Computed values

Calculations on HfPdAgGa [F-43m] with r²SCAN yield a cell volume V (Z = 4) of 269.0 Å³ and a volume per atom of 16.81 Å³.
Calculations on NiAs-type molybdenum mononitride with r²SCAN yield a conventional cell volume of 40.19 Å³ and a number of formula units Z of 2.